formula & space group & method & result \\
\hline
CsNd$_{2}$CuSe$_{4}$ & Cmcm & PBEsol, harmonic & maximum lattice vibrational frequency at the PBEsol level 212 cm^-1; largest imaginary phonon frequency from PBEsol (shown as negative, 0 if none) 0 cm^-1; PBEsol frequency of the lowest zone-center optical mode (imaginary given as negative) 32 cm^-1; normalized first moment of the Cu partial phonon DOS (PBEsol) 113 cm^-1; 1D u$_{rms}$ (Cu, 298 K, PBEsol) 0.125 Å; 1D u$_{rms}$ (Cu, 0 K, PBEsol) 0.0529 Å \\
RbSm2CuS4 & Cmcm & PBEsol, harmonic & maximum lattice vibrational frequency at the PBEsol level 331 cm^-1; largest imaginary phonon frequency from PBEsol (shown as negative, 0 if none) 0 cm^-1; PBEsol frequency of the lowest zone-center optical mode (imaginary given as negative) 39 cm^-1; normalized first moment of the Rb partial phonon DOS (PBEsol) 84 cm^-1; 1D u$_{rms}$ (Rb, 298 K, PBEsol) 0.123 Å; 1D u$_{rms}$ (Rb, 0 K, PBEsol) 0.0504 Å \\
SrCdAsH & P4/nmm & PBEsol, harmonic & maximum lattice vibrational frequency at the PBEsol level 908 cm^-1; largest imaginary phonon frequency from PBEsol (shown as negative, 0 if none) 0 cm^-1; PBEsol frequency of the lowest zone-center optical mode (imaginary shown as negative) 71 cm^-1; normalized first moment of the Sr partial phonon DOS (PBEsol) 106 cm^-1; 1D u$_{rms}$ (Sr, 298 K, PBEsol) 0.108 Å \\
LiTbTe2 & I41/amd & PBEsol, harmonic & maximum lattice vibrational frequency at the PBEsol level 221 cm^-1; largest imaginary phonon frequency from PBEsol (shown as negative, 0 if none) 0 cm^-1; PBEsol frequency of the lowest zone-center optical mode (imaginary given as negative) 44 cm^-1; normalized first moment of the Te partial phonon DOS (PBEsol) 92 cm^-1; 1D u$_{rms}$ (Te, 298 K, PBEsol) 0.118 Å; 1D u$_{rms}$ (Te, 0 K, PBEsol) 0.0426 Å \\